{"formula": "solid solution of iridium in silver at a temperature of 550 K", "xc": "r2SCAN", "intergranular segregation free energy [eV]": 0.001, "segregation energy at the most favorable site [eV]": -0.012, "excess volume per solute atom [Å3]": -4.497}
{"formula": "solid solution of aluminum in gold at a temperature of 700 K", "xc": "r2SCAN", "intergranular segregation free energy [eV]": -0.383, "segregation energy at the most favorable site [eV]": -0.325, "excess volume per solute atom [Å3]": -2.907}